Compound  Symmetry  System  Functional  Result
Au4GaGe  P2/m  -  r²SCAN  electric field gradient (EFG) V_zz at gallium nuclei -9.05 ×10²¹ V/m²; gallium electric field gradient (EFG) asymmetry parameter 0.40; Ga NQCC (absolute value) 37.4 MHz; highest nuclear quadrupole resonance frequency of gallium 19.2 MHz; electric field gradient (EFG) V_zz at germanium nuclei -9.89 ×10²¹ V/m²; germanium electric field gradient (EFG) asymmetry parameter 0.41
Ru₂Si  C2/m  (100) surface plane, 14.6 Å film  MGGAC  electronic DOS in a window of about ±0.2 eV centered on the Fermi energy 0.696 states/eV per atom